dilanthanum tricarbide (I-43d) by r2SCAN+rVV10 => total magnetic moment per formula unit 0.00 μB
Th2AgSi3 (P-6m2) by GGA-PBEsol => total magnetic moment per formula unit 0.00 μB